Formula  Space group  Theory  Magnitude of CQ(Ti) [MHz]  Highest Ti NQR frequency [MHz]
ZrTi₂Te₄  C2/m, no. 12  r2SCAN+rVV10  16.5  3.44